Computed values

Nb2RuAl3 in P6_3/mmc, #194
functional: DFT (r2SCAN)
unit cell volume (12 atoms): 185.4 Å³

Rb3Cu2PdBr9 in P-3m1
functional: r²SCAN+rVV10
unit cell volume (Z = 1): 405.3 Å³

SiZrO4 in P-4m2, #115
functional: MACE-MPA-0 (machine-learned potential)
unit cell volume: 63.75 Å³
number of formula units Z: 1

Ba3Sb2P4 in P2_1/c, #14
functional: DFT (r2SCAN)
unit cell volume: 1686 Å³
number of formula units Z: 6

GaAl2BN4 in P2_1, #4
functional: DFT (r2SCAN)
unit cell volume: 157.8 Å³
number of atoms in the cell: 16
volume per atom: 9.860 Å³

AlB3N2P2 in R3m, #160
functional: GFN1-xTB (tight binding)
cell volume V (hexagonal axes, 24 atoms): 251.7 Å³

HgZn2S3 in R3m
functional: MACE-MPA-0 (machine-learned potential)
volume of the unit cell (hexagonal axes): 402.8 Å³
number of atoms in the cell: 18

Ca3Ga2O6 in P2_1, #4
functional: hybrid DFT (HSE06)
volume of the unit cell: 337.5 Å³
number of formula units Z: 2

In2Al2P3As in R3m
functional: MACE-MPA-0 (machine-learned potential)
cell volume V (hexagonal axes): 579.1 Å³
number of formula units Z: 3

K5AuCSe in R3m, #160
functional: DFT-PBE
remark: doubtful
unit cell volume (hexagonal axes): 975.6 Å³
number of formula units Z: 3

HfZrSi2 in Pmn21
functional: PET-OMAD-S (machine-learned potential)
unit cell volume: 136.0 Å³
number of formula units Z: 2

antifluorite Mg2Sn in Fm-3m
functional: DFT-PBE
cell volume: 316.7 Å³
number of atoms in the cell: 12

iron platinum (FePt) in Pm-3m, #221
functional: DFT-PBEsol
remark: not the ground state
unit cell volume (Z = 1): 27.31 Å³

Mg4SnSiO8 in P3m1
functional: DFT-PBEsol
cell volume: 157.9 Å³
number of atoms in the cell: 14
volume per atom: 11.28 Å³

LiNiRuSi in F-43m
functional: DFT (r2SCAN)
volume of the conventional unit cell (16 atoms): 177.1 Å³

CsZn2(BO3)Cl2 in R32
functional: hybrid DFT (HSE06)
unit-cell volume (hexagonal axes): 631.5 Å³
number of atoms in the cell: 27